DFT results

A zinc interstitial in Mg3ZnO4 (space group P4/mmm, tetragonal) (optimal growth conditions for forming the defect) was studied in r²SCAN with HSE06 band edges (remark: further charges may be stable), where its formation energy at the VBM for charge state +1 equals 4.61 eV and its formation energy at the VBM for charge state 0 equals 8.60 eV.

The (0001) face of pentaniobium trisilicide (space group P63/mcm, hexagonal) was studied in r2SCAN, where its surface energy γ equals 2.03 J m-2.

Within r²SCAN+U, CaFePoO6 (space group P-31c, trigonal) is found to have an average QTAIM charge of Ca of 1.68 e, an average QTAIM charge of Fe of 1.98 e, an average QTAIM charge of Po of 2.99 e and an average QTAIM charge of O of -1.11 e.

Within r2SCAN, Ta2Ni3Se8 (space group Pbam, orthorhombic) is found to have a pressure derivative of the band gap of -60.9 meV/GPa, a calculated volume deformation potential of the band gap a_V of 1.68 eV, a calculated volume deformation potential of the minimum direct band gap of 0.60 eV and a hydrostatic bulk modulus of 27.7 GPa.

Within r2SCAN, DyWB4 (space group Pbam, orthorhombic) is found to have a bulk modulus K of 232 GPa.

Ba3TeSe2 (space group P-3m1) was studied in r²SCAN+rVV10, where its 4p orbital population per Se atom (occupied states) equals 5.5 and its normalized first moment of the occupied Se 4p projected density of states about the VBM equals -1.22 eV.

Within r²SCAN+U+rVV10, CsNaFe2Br8 (space group P-1, triclinic) is found to have a main component V_zz of the EFG tensor at Cs of 6.85 ×10²¹ V/m², a (V_xx − V_yy)/V_zz at the Cs site of 0.73, a Cs quadrupolar coupling constant C_Q (absolute value) of 0.569 MHz, a maximum cesium nuclear quadrupole resonance (NQR) frequency of 0.115 MHz, a main component V_zz of the EFG tensor at Na of -0.26 ×10²¹ V/m² and a (V_xx − V_yy)/V_zz at the Na site of 0.11.

Within r2SCAN, CaAcAsH2 (space group Cmcm, orthorhombic) is found to have a 6d orbital population per Ac atom (occupied states) of 1.9, a 5f orbital population per Ac atom (occupied states) of 0.4, a normalized first moment of the occupied Ac 5f projected density of states about the VBM of -2.93 eV, a 4s orbital population per As atom (occupied states) of 1.6, a normalized first moment of the occupied As 4s projected density of states about the VBM of -10.02 eV and a 4p orbital population per As atom (occupied states) of 4.4.

Within r2SCAN, Zr2Ta2Ru (space group I4/mmm, tetragonal) is found to have a ρ × λ (worst axis) of 26.6 ×10⁻¹⁶ Ω m².

CsK2AuO2 (space group Pnma, orthorhombic) (absolute temperature 300 K) was studied in r2SCAN, where its ω at 50% κ_ph accumulation equals 29 cm⁻¹ and its ω at 90% κ_ph accumulation equals 122 cm⁻¹.

IrS2 (space group Pnma) was studied in r2SCAN, where its 11 component of the elastic stiffness tensor in Voigt notation equals 219 GPa, its 12 component of the elastic stiffness tensor in Voigt notation equals 106 GPa, its 13 component of the elastic stiffness tensor in Voigt notation equals 66.4 GPa, its 22 component of the elastic stiffness tensor in Voigt notation equals 285 GPa, its 23 component of the elastic stiffness tensor in Voigt notation equals 64.0 GPa and its 33 component of the elastic stiffness tensor in Voigt notation equals 269 GPa.

Within r2SCAN, KSr4(BO3)3 (space group Ama2) (remark: signs depend on the cell's orientation) is found to have a lattice-mediated part of the Pockels coefficient r42 of 0.94 pm/V, a lattice-mediated part of the Pockels coefficient r23 of 0.41 pm/V, a lattice-mediated part of the Pockels coefficient r51 of -0.46 pm/V, a lattice-mediated part of the Pockels coefficient r13 of -0.42 pm/V and a lattice-mediated part of the Pockels coefficient r33 of 0.00 pm/V.

Ba3Pd4Ge2 (space group C2/m, monoclinic) was studied in r2SCAN, where its mean Bader atomic volume of barium equals 27.7 Å³, its mean Bader atomic volume of palladium equals 23.6 Å³ and its mean Bader atomic volume of germanium equals 24.1 Å³.

Within r2SCAN, In2GeF6 (space group Fm-3m, cubic) is found to have an energy above hull (E_hull) of 171 meV per atom, a cohesion energy of 3.87 eV per atom and a crystal density of 4.47 g/cc.

MgAgAu (space group Imm2, orthorhombic) was studied in r2SCAN, where its DOS(E_F) (with SOC) equals 0.29 per eV per atom.

Within r2SCAN, Sc11Co4Al9 (space group Cmmm, orthorhombic) is found to have an average QTAIM charge of Sc of 1.37 e, an average QTAIM charge of Co of -1.78 e and an average QTAIM charge of Al of -0.89 e.

Within r²SCAN+rVV10, KNaAsSe3 (space group Cmcm, orthorhombic) is found to have a spectral reflectance R(λ) at 450 nm of 17 %, a spectral reflectance R(λ) at 550 nm of 17 %, a spectral reflectance R(λ) at 633 nm of 17 % and a spectral reflectance R(λ) at 650 nm of 17 %.

FeIr (space group Pm-3m, cubic) was studied in r2SCAN, where its λ_dip (reflectance) equals 700 nm and its reflectivity at the bottom of the spectral dip equals 59 %.

Within r2SCAN, Au4Zn5 (space group C2/m, monoclinic) is found to have a DOS at E_F of 0.25 per eV per atom.

The silicon–calcium complex (Si_Al–Ca_La) in rhombohedral lanthanum aluminate (space group R-3c, rhombohedral) was studied in PBE0, where its complex binding energy (energy released on pairing) for Ca_La⁰ + Si_Al⁺ -> (Ca_La–Si_Al)⁺ equals 0.03 eV and its complex binding energy (energy released on pairing) for Ca_La⁻ + Si_Al⁺ -> (Ca_La–Si_Al)⁰ equals 0.15 eV.

Within r²SCAN+U, Rb2Co[B6O7(OH)6]2·4H2O (space group P-1, triclinic) is found to have a Co quadrupolar coupling constant C_Q (absolute value) of 107 MHz and a maximum cobalt nuclear quadrupole resonance (NQR) frequency of 21.3 MHz.

Within HSEsol, CaCuGe (space group P4/nmm, tetragonal) (remark: without LO-TO splitting) is found to have a highest optical phonon frequency at Γ of 222 cm⁻¹.

Within r2SCAN, MgSc2S3 (space group Pnma, orthorhombic) is found to have a VLT (10 nm film) of 82 %, a bandwidth of hyperbolic dispersion of 0.00 eV and a mean imaginary part of the interband dielectric function from 800 to 2500 nm of 13.

Within r2SCAN, CaNi5 (space group P6/mmm, hexagonal) is found to have a volume of 13.4 Å^3/atom.